Simulation summary

Within r2SCAN+rVV10, RbPuSnSe3 [P21/m] is found to have a mean Bader atomic volume of rubidium of 29.6 Å^3, a mean Bader atomic volume of plutonium of 21.6 Å^3, a mean Bader atomic volume of tin of 25.8 Å^3 and a mean Bader atomic volume of selenium of 39.0 Å^3. SiSe<sub>2</sub>F<sub>5</sub> [C2/m] was studied in r2SCAN+rVV10, where its mean Bader atomic volume of silicon equals 2.3 Å^3, its mean Bader atomic volume of selenium equals 25.2 Å^3 and its mean Bader atomic volume of fluorine equals 13.8 Å^3. Within r²SCAN, Y<sub>6</sub>AsP<sub>2</sub>S<sub>3</sub> [C2/m] is found to have a mean Bader atomic volume of yttrium of 15.2 Å^3, a mean Bader atomic volume of arsenic of 31.6 Å^3, a mean Bader atomic volume of phosphorus of 30.1 Å^3 and a mean Bader atomic volume of sulfur of 28.3 Å^3. TaNiZn [P-62m] was studied in r²SCAN, where its mean Bader atomic volume of tantalum equals 14.5 Å^3, its mean Bader atomic volume of nickel equals 13.6 Å^3 and its mean Bader atomic volume of zinc equals 12.9 Å^3. CaW<sub>2</sub>B<sub>6</sub> [Immm] was studied in r²SCAN, where its mean Bader atomic volume of calcium equals 12.0 Å^3, its mean Bader atomic volume of tungsten equals 13.2 Å^3 and its mean Bader atomic volume of boron equals 9.2 Å^3. VO2F [P1] was studied in r²SCAN, where its mean Bader atomic volume of vanadium equals 6.4 Å^3, its mean Bader atomic volume of oxygen equals 14.2 Å^3 and its mean Bader atomic volume of fluorine equals 13.3 Å^3. CdTlCsF6 [Imma, No. 74] was studied in r²SCAN, where its mean Bader atomic volume of cesium equals 42.0 Å^3, its mean Bader atomic volume of thallium equals 15.2 Å^3, its mean Bader atomic volume of cadmium equals 14.5 Å^3 and its mean Bader atomic volume of fluorine equals 17.3 Å^3. Y<sub>8</sub>AuSb<sub>3</sub>Te<sub>4</sub> [R-3m] was studied in r2SCAN+rVV10, where its mean Bader atomic volume of yttrium equals 16.9 Å^3, its mean Bader atomic volume of gold equals 38.9 Å^3, its mean Bader atomic volume of antimony equals 41.4 Å^3 and its mean Bader atomic volume of tellurium equals 41.5 Å^3. Within r²SCAN, Ca8In2Bi [C2/m] is found to have a mean Bader atomic volume of calcium of 19.8 Å^3, a mean Bader atomic volume of indium of 70.5 Å^3 and a mean Bader atomic volume of bismuth of 68.7 Å^3. K<sub>3</sub>LaTh<sub>2</sub>Te<sub>6</sub> [C2/m] was studied in r2SCAN+rVV10, where its mean Bader atomic volume of potassium equals 22.0 Å^3, its mean Bader atomic volume of lanthanum equals 24.6 Å^3, its mean Bader atomic volume of thorium equals 25.5 Å^3 and its mean Bader atomic volume of tellurium equals 49.5 Å^3. Na<sub>5</sub>CoO<sub>2</sub>Te [P4/mmm] was studied in r²SCAN, where its mean Bader atomic volume of sodium equals 10.1 Å^3, its mean Bader atomic volume of cobalt equals 36.4 Å^3, its mean Bader atomic volume of oxygen equals 18.9 Å^3 and its mean Bader atomic volume of tellurium equals 59.1 Å^3. Within r²SCAN, Be2Li2RbH7 [Pnma, No. 62] is found to have a mean Bader atomic volume of rubidium of 27.4 Å^3, a mean Bader atomic volume of lithium of 3.7 Å^3, a mean Bader atomic volume of beryllium of 2.2 Å^3 and a mean Bader atomic volume of hydrogen of 13.6 Å^3. Ga<sub>2</sub>CrVO<sub>6</sub> [R3] was studied in r2SCAN+U, where its mean Bader atomic volume of gallium equals 7.2 Å^3, its mean Bader atomic volume of chromium equals 7.7 Å^3, its mean Bader atomic volume of vanadium equals 7.8 Å^3 and its mean Bader atomic volume of oxygen equals 11.4 Å^3. TbBe<sub>13</sub> [Fm-3c] was studied in r²SCAN, where its mean Bader atomic volume of terbium equals 16.1 Å^3 and its mean Bader atomic volume of beryllium equals 9.0 Å^3. Within r²SCAN, ordered Zr<sub>0.5</sub>Ti<sub>0.5</sub>Cr<sub>2</sub> [P-3m1] is found to have a mean Bader atomic volume of zirconium of 14.4 Å^3, a mean Bader atomic volume of titanium of 10.9 Å^3 and a mean Bader atomic volume of chromium of 15.3 Å^3. Within r²SCAN, SrPdGeO5 [C2/c] is found to have a mean Bader atomic volume of strontium of 16.0 Å^3, a mean Bader atomic volume of palladium of 11.1 Å^3, a mean Bader atomic volume of germanium of 8.0 Å^3 and a mean Bader atomic volume of oxygen of 13.4 Å^3.